{"compound": "PdCuAu5", "space_group": "Cmmm", "method": "r²SCAN", "average volume of palladium atoms by Bader partitioning [Å^3]": 16.2, "average volume of copper atoms by Bader partitioning [Å^3]": 12.5, "average volume of gold atoms by Bader partitioning [Å^3]": 19.1}
{"compound": "CaZn17Al", "space_group": "R3m", "method": "r²SCAN", "average volume of calcium atoms by Bader partitioning [Å^3]": 13.4, "average volume of zinc atoms by Bader partitioning [Å^3]": 15.6, "average volume of aluminum atoms by Bader partitioning [Å^3]": 17.6}